Simulation summary

When Li2Sr3Si2 in Pbcm is calculated with r2SCAN, the unit cell volume (28 atoms) is 751.8 Å³.

When ordered HgS0.5Te0.5 in I-42d is calculated with PET-MAD-S 1.6 (machine-learned potential), the unit cell volume is 487.5 Å³, the number of atoms in the cell is 16 and the volume per atom is 30.47 Å³.

When h-TiAl2 is calculated with PET-OMAD-S (machine-learned potential), the unit cell volume (12 atoms) is 186.6 Å³ and the volume per atom is 15.55 Å³.

We ran r2SCAN on Hf1 Li1 Se2 in P63/mmc and found that its unit cell volume is 158.0 Å³ and its number of atoms in the cell is 8.

When Ni8 Ru1 in I4/mmm is calculated with r2SCAN, the unit cell volume is 197.8 Å³, the number of atoms in the cell is 18 and the volume per atom is 10.99 Å³.

When ordered CdSn0.5Si0.5As2 in I-4 is calculated with PBEsol, the unit cell volume is 411.8 Å³ and the number of atoms in the cell is 16.

When As1 Au2 in Fm-3m is calculated with HSE06, the unit cell volume (12 atoms) is 241.2 Å³.

We ran LDA on Al1 As1 In3 P2 Sb1 in Cm and found that its unit cell volume is 419.4 Å³ and its number of formula units Z is 2.